{"formula": "spinel magnesium indium sulfide(211)", "case": "outermost layer a half layer of In2S4, subsurface S, from the bulk band edges", "xc": "HSE06 hybrid DFT", "E_vac − E_CBM [eV]": 5.14}